Calculated properties

| crystal | space group | method | result |
|---|---|---|---|
| CaIrInGa | C2/m | r²SCAN | energy above the ground-state hull 21 meV atom⁻¹; atomization energy per atom 4.23 eV per atom; density of states at the Fermi energy 0.48 per eV per atom; band value of the electronic specific heat coefficient 4.56 mJ/(mol K²); theoretical density 8.28 g/cm^3; formation energy with SOC -0.605 eV per atom |
| Ca5Si7 | P-62m, #189 | r²SCAN | energy above the ground-state hull 27 meV atom⁻¹; atomization energy per atom 4.09 eV per atom; density of states at the Fermi energy 0.25 per eV per atom; band value of the electronic specific heat coefficient 7.0 mJ/(mol K²); theoretical density 2.45 g/cm^3 |
| SrRhGa2 | Cmcm, #63 | r²SCAN | energy above the ground-state hull 56 meV atom⁻¹; atomization energy per atom 3.88 eV per atom; density of states at the Fermi energy 0.47 per eV per atom; band value of the electronic specific heat coefficient 4.48 mJ/(mol K²); theoretical density 6.45 g/cm^3 |
| SrCu2 | C2/m, #12 | r²SCAN | energy above the ground-state hull 62 meV atom⁻¹; atomization energy per atom 3.20 eV per atom; density of states at the Fermi energy 0.49 per eV per atom; band value of the electronic specific heat coefficient 3.45 mJ/(mol K²); theoretical density 5.52 g/cm^3 |
| Y3IrAu2Zn3 | P-62m, #189 | r²SCAN | energy above the ground-state hull 22 meV atom⁻¹; atomization energy per atom 4.14 eV per atom; density of states at the Fermi energy 0.78 per eV per atom; band value of the electronic specific heat coefficient 16.56 mJ/(mol K²); theoretical density 9.58 g/cm^3; formation energy with SOC -0.742 eV per atom |
| ScMgCu2 | P63/mmc, #194 | r²SCAN | energy above the ground-state hull 26 meV atom⁻¹; atomization energy per atom 3.56 eV per atom; density of states at the Fermi energy 0.68 per eV per atom; band value of the electronic specific heat coefficient 6.40 mJ/(mol K²); theoretical density 4.93 g/cm^3 |
| Fe2Ni3Pd2 | C2/m, #12 | r²SCAN | energy above the ground-state hull 108 meV atom⁻¹; atomization energy per atom 4.53 eV per atom; density of states at the Fermi energy 0.72 per eV per atom; band value of the electronic specific heat coefficient 11.83 mJ/(mol K²); theoretical density 9.60 g/cm^3 |
| Y4W2Si3C3 | C2/c | r²SCAN | energy above the ground-state hull 66 meV atom⁻¹; atomization energy per atom 6.32 eV per atom; density of states at the Fermi energy 0.37 per eV per atom; band value of the electronic specific heat coefficient 10.4 mJ/(mol K²); theoretical density 6.99 g/cm^3; formation energy with SOC -0.535 eV per atom |